formula	symmetry	functional	result
C1 F2 La2	P-3m1	r2SCAN meta-GGA	electrons per atom (filled shells, La 5d) 1.5; band centre from the valence band top (filled shells, La 5d) -2.46 eV; electrons per atom (filled shells, La 4f) 0.2; band centre from the valence band top (filled shells, La 4f) -1.82 eV; electrons per atom (filled shells, C 2p) 3.3; band centre from the valence band top (filled shells, C 2p) -0.35 eV
Cu6 In6 Zr1	Immm	r2SCAN meta-GGA	electrons per atom (filled shells, In 5p) 2.4; band centre from the Fermi level (filled shells, In 5p) -3.68 eV
C17H14BrNO4	P-1	r²SCAN+rVV10	electrons per atom (filled shells, N 2p) 3.6; band centre from the valence band top (filled shells, N 2p) -6.22 eV; electrons per atom (filled shells, Br 4p) 5.0; band centre from the valence band top (filled shells, Br 4p) -2.68 eV
Ga1 Zn1 Zr6	P4/mmm	r2SCAN meta-GGA	electrons per atom (filled shells, Ga 4p) 2.5; band centre from the Fermi level (filled shells, Ga 4p) -2.26 eV
Al1 Sn1 Zn11	C2/m	r2SCAN meta-GGA	electrons per atom (filled shells, Zn 3d) 10; band centre from the Fermi level (filled shells, Zn 3d) -7.93 eV; electrons per atom (filled shells, Al 3p) 3.4; band centre from the Fermi level (filled shells, Al 3p) -4.44 eV; electrons per atom (filled shells, Sn 5s) 1.9; band centre from the Fermi level (filled shells, Sn 5s) -6.78 eV
C14H16BrNO4	P21	r²SCAN+rVV10	electrons per atom (filled shells, N 2p) 3.4; band centre from the valence band top (filled shells, N 2p) -6.48 eV; electrons per atom (filled shells, Br 4p) 5.0; band centre from the valence band top (filled shells, Br 4p) -2.86 eV
Cs3PbNp3S8	R-3m	r²SCAN+rVV10	electrons per atom (filled shells, Np 5f) 4.0; band centre from the Fermi level (filled shells, Np 5f) -1.22 eV; electrons per atom (filled shells, S 3p) 4.7; band centre from the Fermi level (filled shells, S 3p) -2.83 eV
Pb4CmF11	R3m	r2SCAN meta-GGA	electrons per atom (filled shells, Cm 5f) 7.1; band centre from the valence band top (filled shells, Cm 5f) -0.47 eV; electrons per atom (filled shells, F 2p) 5.6; band centre from the valence band top (filled shells, F 2p) -2.86 eV
Ba3 O9 Pu1 Ti2	P-3m1	r²SCAN+U	electrons per atom (filled shells, Ba 5p) 5.9; band centre from the valence band top (filled shells, Ba 5p) -11.27 eV; electrons per atom (filled shells, Pu 6d) 1.6; band centre from the valence band top (filled shells, Pu 6d) -3.64 eV; electrons per atom (filled shells, Pu 5f) 4.8; band centre from the valence band top (filled shells, Pu 5f) -1.24 eV
chalcopyrite InGaP2	I-42d	r2SCAN meta-GGA	electrons per atom (filled shells, In 5s) 1.0; band centre from the valence band top (filled shells, In 5s) -5.95 eV; electrons per atom (filled shells, In 5p) 1.7; electrons per atom (filled shells, Ga 4s) 1.0; band centre from the valence band top (filled shells, Ga 4s) -7.20 eV; electrons per atom (filled shells, Ga 4p) 1.9
Cd1 O12 Pu4	C2/m	r²SCAN+U	electrons per atom (filled shells, O 2p) 4.5; band centre from the valence band top (filled shells, O 2p) -3.26 eV
C10H9BrN4OS	P-1	r²SCAN+rVV10	electrons per atom (filled shells, N 2p) 3.2; band centre from the valence band top (filled shells, N 2p) -5.58 eV; electrons per atom (filled shells, S 3p) 4.4; band centre from the valence band top (filled shells, S 3p) -1.72 eV; electrons per atom (filled shells, Br 4p) 5.0; band centre from the valence band top (filled shells, Br 4p) -2.40 eV